crystal & symmetry & functional & result \\
\hline
Nb₄TaN₅ & Amm2, orthorhombic & r2SCAN & volume of the conventional unit cell (20 atoms) 216.9 Å³; volume per atom 10.85 Å³ \\
Al₂RuNi & Fm-3m, cubic & r2SCAN & volume of the unit cell 200.9 Å³; number of formula units Z 4 \\